| compound | symmetry | system | theory | result |
|---|---|---|---|---|
| Sr2ZnScO5 | Cmc21 | - | HSE06 hybrid DFT | largest sphere-integrated O moment magnitude 0.42 μ_B |
| La2Au3Ga4Al | P-4m2 | - | r2SCAN meta-GGA | bulk modulus B 98 GPa |
| Ni2Si(P2O7)2 | C2/c | - | r²SCAN+U and HSE06 | high-frequency relative permittivity 2.65; vibrational part of the static dielectric constant 2.98; optical index n 1.63; birefringence 0.022; sub-bandgap reflectance 0.057; electronic polarisability 20.9 Å³ per formula unit |
| Ca$_4$Ta$_2$O$_9$ | P2$_1$/c, No. 14 | temperature: 600 K | r2SCAN meta-GGA | upper cut-off frequency enclosing 50% of the integrated spectral thermal conductivity κ(ω) for 100 nm grains 54 cm-1; upper cut-off frequency enclosing 90% of the integrated spectral thermal conductivity κ(ω) for 100 nm grains 283 cm-1 |